Calculated properties

Compound; Space group; Case; Functional; Result
ScPd8Bi2; Immm, orthorhombic; -; r2SCAN; "field gradient Vzz (Sc) 0.23 ×10²¹ V/m²; field gradient's asymmetry (Sc) 0.79; quadrupole coupling size (Sc) 1.20 MHz; highest NQR line (Sc) 0.240 MHz; field gradient Vzz (Bi) -19.2 ×10²¹ V/m²; field gradient's asymmetry (Bi) 0.56"
Mg3TeSe2; Cc; (010) surface, ending in MgTeSe over Mg, from the bulk band edges; HSE06; surface electron affinity 3.36 eV
beta-LiFePO4; -; -; r2SCAN+U; "mean Bader charge (Li) 0.91 e; mean Bader charge (Fe) 1.54 e; mean Bader charge (P) 3.87 e; mean Bader charge (O) -1.58 e"
PtSi2; Cmce, orthorhombic; -; r2SCAN; resistivity times mean free path along worst axis 28.3 ×10⁻¹⁶ Ω m²